Simulation summary

Hf3Zr2N5 [Immm, orthorhombic] | DFT-PBE | unit cell volume (20 atoms) 237.6 Å³
AgZnGaS3 [C222, orthorhombic] | DFT (r2SCAN) | unit cell volume 499.7 Å³ | number of atoms in the cell 24
Ba3PtAu2Sb3 [R32, rhombohedral] | DFT-PBEsol | unit cell volume (hexagonal axes, 27 atoms) 805.4 Å³
ZnReN3 [R3c, rhombohedral] | DFT (r2SCAN) | unit cell volume (hexagonal axes) 327.9 Å³ | number of formula units Z 6
LaLuZrGa2 [I-4m2] | optB88-vdW | unit cell volume 247.1 Å³ | number of formula units Z 2
cubic BaZrO3 [Pm-3m] | DFT-PBE | unit cell volume 75.74 Å³ | number of formula units Z 1 | volume per atom 15.15 Å³
KLi2As [Pmmn, orthorhombic] | PET-MAD-S 1.6 (machine-learned potential) | unit cell volume 183.7 Å³ | number of atoms in the cell 8
SnSi3 [P-6m2, hexagonal] | DFT-PBEsol | unit cell volume (8 atoms) 185.7 Å³ | volume per atom 23.21 Å³
PdIn4 [P4/mmm, tetragonal] | DFT (r2SCAN) | unit cell volume (Z = 1) 123.7 Å³
TaMoS2Se2 [P3m1, trigonal] | DFT (LDA) | unit cell volume 227.3 Å³ | number of atoms in the cell 12
Na3TmHg2Pb2 [P4/mmm] | DFT (r2SCAN) | unit cell volume (Z = 1) 209.5 Å³
In3GaN4 [P3m1, trigonal] | PET-MAD-S 1.6 (machine-learned potential) | unit cell volume 116.1 Å³ | number of formula units Z 1
Lu2CH2 [I-4m2, tetragonal] | PET-OMat-S (machine-learned potential) | unit cell volume 200.1 Å³ | number of formula units Z 2
In2Nb3S6 [P-62m, hexagonal] | DFT (r2SCAN) | unit cell volume (Z = 1) 255.1 Å³
Na3Li2Mn6P6 [Cmm2] | DFT-PBE | unit cell volume (34 atoms) 599.8 Å³
Ni2MoWGe4Si4 [C222] | PET-OMat-S (machine-learned potential) | unit cell volume 344.5 Å³ | number of formula units Z 2 | volume per atom 14.35 Å³
ZnHg3S4 [P-43m, cubic] | DFT-PBE | unit cell volume 200.9 Å³ | number of formula units Z 1 | volume per atom 25.12 Å³
Pd2InAl [P4/mmm, tetragonal] | DFT-PBEsol | unit cell volume 62.44 Å³ | number of formula units Z 1
Au6Cu [I4/mmm] | hybrid DFT (HSE06) (remark: doubtful: the cells may differ in a second way, such as a distortion that only some of them made, so their differences needn't come from the stated change) | unit cell volume 235.2 Å³ | number of formula units Z 2
Li4Pd3 [I4/mmm, tetragonal] | DFT (r2SCAN) | unit cell volume (Z = 2) 187.7 Å³
LiAuO [I4/mmm, tetragonal] | DFT-PBE | unit cell volume 332.5 Å³ | number of atoms in the cell 24 | volume per atom 13.85 Å³
CsNa3U4Mo2O20 [P-1] | r²SCAN+rVV10 | unit cell volume 475.5 Å³ | number of formula units Z 1
Mg2Cd2HgS5 [Cm] | DFT-PBEsol | unit cell volume (20 atoms) 478.2 Å³ | volume per atom 23.91 Å³
VZnGa [P63/mmc, hexagonal] | DFT (r2SCAN) (remark: doubtful) | unit cell volume (6 atoms) 85.66 Å³
Nb3WMo8 [Immm, orthorhombic] | DFT (r2SCAN) | unit cell volume (24 atoms) 388.5 Å³
K2HgSnSe4 [I-42m, tetragonal] | DFT (r2SCAN) | unit cell volume (16 atoms) 465.8 Å³ | volume per atom 29.11 Å³
TlSrF5 [C2/c, monoclinic] | DFT (r2SCAN) | unit cell volume (28 atoms) 375.5 Å³
PtCu2Al [R-3m, rhombohedral] | DFT-PBEsol | unit cell volume (hexagonal axes) 159.1 Å³ | number of formula units Z 3
Sn5ZnO6 [Pm, monoclinic] | PBE+D3(BJ) | unit cell volume (Z = 1) 209.9 Å³
CaMgSi [Pnma, orthorhombic] | DFT-PBEsol | unit cell volume 267.9 Å³ | number of atoms in the cell 12
Pt2Cu [Pnma, orthorhombic] | DFT (r2SCAN) | unit cell volume (Z = 4) 170.5 Å³
OsSbTe [P21/c, monoclinic] | DFT (r2SCAN) | unit cell volume 271.4 Å³ | number of formula units Z 4